Calculated properties

compound, symmetry, functional, convex hull distance ΔE_hull [meV per atom], energy of cohesion [eV per atom], density of states at the Fermi energy [per eV per atom], bare electronic specific heat coefficient γ [mJ/(mol K²)], density [g/cm^3], spin-orbit-corrected formation energy per atom [eV per atom]
ScTaGe, "P4/nmm, no. 129", r²SCAN, 0.0, 5.96, 0.45, 3.15, 8.72, -0.666